First-principles data

We ran DFT-LDA on NiAs-type ScTe (P63/mmc) (-0.8% uniaxial strain along [11-20]) (remark: doubtful) and found that its mean Fermi velocity is 2.818 10⁵ m/s.
When RuIrCuZn (#216) is calculated with DFT-LDA, the mean Fermi velocity is 2.252 10⁵ m/s.
When Sr$_2$AgMg (#123) (fixed Sr$_2$AgZn cell) is calculated with DFT-LDA (remark: doubtful), the mean Fermi velocity is 4.438 10⁵ m/s.
We ran r2SCAN meta-GGA on MgScZnPt (#99) (remark: doubtful) and found that its mean Fermi velocity is 5.624 10⁵ m/s.